r²SCAN predicts that cubic AuZnGe (F-43m) has a bare Drude plasma energy of 7.09 eV, a lowest plasmon frequency of 12.61 eV, a negative of the ratio of the real to the imaginary part of the permittivity at 633 nm of 0.05, an α_s (opaque sample) of 34 %, a visible light transmission (VLT) through a 10 nm film of 26 % and an average interband contribution to Im(ε) in the 800–2500 nm range of 18.